MgGa2Se4 in I-4 by r²SCAN+rVV10 => mean electron mass 0.22 electron masses
B6H10 in Cmc2_1 by r²SCAN+rVV10 => mean electron mass 1.50 electron masses
CeCuS2 in P2_1/c by r2SCAN => mean electron mass 4.70 electron masses
CsMg4BiSb2 in P4/mmm by r²SCAN+rVV10 => mean electron mass 0.36 electron masses
MgCdSi2P4 in I-4 by r2SCAN => mean electron mass 0.40 electron masses
KYHfTiO6 in F-43m, under 8 GPa by r2SCAN => mean electron mass 0.53 electron masses
Na2Bi2O2SSe in P4mm by BEEF-vdW => mean electron mass 0.27 electron masses
NpO(PO4) in Pnma by r2SCAN => mean electron mass 5.20 electron masses
GaUBr6 in C2/m by r²SCAN+rVV10 => mean electron mass 5.50 electron masses
C18H12O6Si in P-1 by r²SCAN+rVV10 => mean electron mass 31.00 electron masses
Li2YScTe4 in P-1 by EV93 => mean electron mass 0.38 electron masses
CuSn(BO3)2 in P-1 by r2SCAN => mean electron mass 29.00 electron masses
Ca2HfSe4 in P2_1/m by PBEsol => mean electron mass 0.53 electron masses
C2H3MnN9O in P2_1/c by r²SCAN+rVV10 => mean electron mass 8.00 electron masses
Cs2Ag2US4 in C2/m by r²SCAN+rVV10 => mean electron mass 3.50 electron masses
Al2CrS4 in I-4 by r2SCAN => mean electron mass 4.50 electron masses
LiSrLaTeO6 in F-43m by r2SCAN => mean electron mass 17.00 electron masses
Bi2CdTcO6 in R3 by r2SCAN => mean electron mass 0.78 electron masses
Li2ZnBr2I2 in P1 by HSE06 => mean electron mass 0.39 electron masses
ZnTeO4 in P2/c by PBEsol => mean electron mass 0.23 electron masses
GeO2 in I4/m by PBEsol => mean electron mass 0.32 electron masses
Li2FeCrO4 in P-1 by r²SCAN+U => mean electron mass 14.00 electron masses
HgZnS2 in Pna2_1 by r2SCAN => mean electron mass 0.13 electron masses
NaLi2Rh3Se6 in R-3 by r2SCAN => mean electron mass 0.32 electron masses
GdBi2O4Cl in P4/mmm by r2SCAN => mean electron mass 0.30 electron masses
ZnCoGe2O6 in P21/c by r²SCAN+U => mean electron mass 0.34 electron masses
TiAuIn in F-43m by r2SCAN => mean electron mass 0.79 electron masses
NaInSi2O6 pyroxene by r2SCAN => mean electron mass 0.45 electron masses
C12H4Cl4S4 in P2_1/c by r²SCAN+rVV10 => mean electron mass 24.00 electron masses
Rb2Cd2PdCl8 in C2/m by r²SCAN+rVV10 => mean electron mass 3.30 electron masses
cubic BaZrO3 in Pm-3m, biaxially strained by -2% in the (110) plane by LDA => mean electron mass 0.47 electron masses
C13H10N4S in C2/c by r²SCAN+rVV10 => mean electron mass 3.40 electron masses